Computed values

| Compound | Symmetry | Case | Method | Remark | Result |
|---|---|---|---|---|---|
| tetragonal copper(I) azide | I41/amd | electrons | HSE06 + SOC | - | peak thermoelectric power factor per relaxation time at 300 K for a thermopower magnitude of 100 μV/K or more 4.5 ×10¹⁰ W/(m K² s) |
| orthorhombic SrYAgSeS2 | Cmcm | electrons | HSE06 + SOC | - | peak relaxation-time-normalized power factor at 300 K 4.6 ×10¹⁰ W/(m K² s); peak relaxation-time-normalized power factor at 600 K 13 ×10¹⁰ W/(m K² s); peak relaxation-time-normalized power factor at 900 K 25 ×10¹⁰ W/(m K² s) |
| monoclinic GeTa2O6 | Cc | electrons | r2SCAN + SOC | - | peak relaxation-time-normalized power factor at 300 K 15 ×10¹⁰ W/(m K² s); peak relaxation-time-normalized power factor at 600 K 21 ×10¹⁰ W/(m K² s); peak relaxation-time-normalized power factor at 900 K 24 ×10¹⁰ W/(m K² s) |
| monoclinic Hg2Ge2As3P | C2 | electrons | r2SCAN + SOC | The undoped crystal's own electrons and holes change the coefficient by 10 μV/K or more up to 10¹⁸ per cm³ at 300 K, up to 10¹⁹ at 600 K and up to 10¹⁹ at 900 K, and the second set's often at heavier doping and lower temperature too. Those values hang on the gap, and on giving electrons and holes the same relaxation time. r2SCAN usually makes a gap too narrow. HSE06 gives these bands a gap of 0.04 eV | peak relaxation-time-normalized power factor at 300 K 4.8 ×10¹⁰ W/(m K² s); peak relaxation-time-normalized power factor at 600 K 20 ×10¹⁰ W/(m K² s); peak relaxation-time-normalized power factor at 900 K 45 ×10¹⁰ W/(m K² s) |
| orthorhombic SrBiO2Cl | Cmcm | holes | r2SCAN + SOC | - | peak relaxation-time-normalized power factor at 300 K 13 ×10¹⁰ W/(m K² s); peak relaxation-time-normalized power factor at 600 K 22 ×10¹⁰ W/(m K² s); peak relaxation-time-normalized power factor at 900 K 29 ×10¹⁰ W/(m K² s) |
| ThGeO4 | I41/amd | holes | r2SCAN + SOC | - | peak relaxation-time-normalized power factor at 300 K 51 ×10¹⁰ W/(m K² s); peak relaxation-time-normalized power factor at 600 K 77 ×10¹⁰ W/(m K² s); peak relaxation-time-normalized power factor at 900 K 83 ×10¹⁰ W/(m K² s) |
| InPSe3S | P1 | holes | r2SCAN + SOC | - | peak relaxation-time-normalized power factor at 300 K 14 ×10¹⁰ W/(m K² s); peak relaxation-time-normalized power factor at 600 K 29 ×10¹⁰ W/(m K² s); peak relaxation-time-normalized power factor at 900 K 37 ×10¹⁰ W/(m K² s) |
| monoclinic HfZrTiPd4As4 | Pm | electrons | HSE06 + SOC | - | peak relaxation-time-normalized power factor at 300 K 2.0 ×10¹⁰ W/(m K² s); peak relaxation-time-normalized power factor at 600 K 4.1 ×10¹⁰ W/(m K² s); peak relaxation-time-normalized power factor at 900 K 3.9 ×10¹⁰ W/(m K² s) |
| BaAgAs | P63/mmc | holes | r2SCAN + SOC | The undoped crystal's own electrons and holes change the coefficient by 10 μV/K or more up to 10¹⁸ per cm³ at 600 K and up to 10¹⁹ at 900 K, and the second set's often at heavier doping and lower temperature too. Those values hang on the gap, and on giving electrons and holes the same relaxation time. r2SCAN usually makes a gap too narrow. HSE06 gives these bands a gap of 0.65 eV | peak relaxation-time-normalized power factor at 300 K 4.4 ×10¹⁰ W/(m K² s); peak relaxation-time-normalized power factor at 600 K 13 ×10¹⁰ W/(m K² s); peak relaxation-time-normalized power factor at 900 K 23 ×10¹⁰ W/(m K² s) |
| BiNbO4 | Pnna | electrons | HSE06 + SOC | - | peak relaxation-time-normalized power factor at 300 K 16 ×10¹⁰ W/(m K² s); peak relaxation-time-normalized power factor at 600 K 27 ×10¹⁰ W/(m K² s); peak relaxation-time-normalized power factor at 900 K 30 ×10¹⁰ W/(m K² s) |
| orthorhombic YAsSe | Pnma | holes | r2SCAN + SOC | The undoped crystal's own electrons and holes change the coefficient by 10 μV/K or more up to 10¹⁹ per cm³ at 300 K, up to 10²⁰ at 600 K and up to 10²⁰ at 900 K, and the second set's often at heavier doping and lower temperature too. Those values, of which some even have their sign reversed, hang on the gap, and on giving electrons and holes the same relaxation time. r2SCAN usually makes a gap too narrow | peak thermoelectric power factor per relaxation time at 300 K for a thermopower magnitude of 100 μV/K or more 7.9 ×10¹⁰ W/(m K² s); peak thermoelectric power factor per relaxation time at 600 K for a thermopower magnitude of 100 μV/K or more 20 ×10¹⁰ W/(m K² s) |
| rhombohedral titanium disulfide | R-3m | holes | r2SCAN + SOC | The undoped crystal's own electrons and holes change the coefficient by 10 μV/K or more up to 10¹⁹ per cm³ at 300 K, up to 10²⁰ at 600 K and up to 10²⁰ at 900 K, and the second set's often at heavier doping and lower temperature too. Those values hang on the gap, and on giving electrons and holes the same relaxation time. r2SCAN usually makes a gap too narrow. HSE06 gives these bands a gap of 0.61 eV | peak relaxation-time-normalized power factor at 300 K 10 ×10¹⁰ W/(m K² s); peak relaxation-time-normalized power factor at 600 K 27 ×10¹⁰ W/(m K² s); peak relaxation-time-normalized power factor at 900 K 49 ×10¹⁰ W/(m K² s) |